We ran r2SCAN+rVV10 on HgTl2S [R3m] and found that its reflectance (450 nm) is 48 %, its reflectance (550 nm) is 45 %, its reflectance (633 nm) is 45 % and its reflectance (650 nm) is 45 %.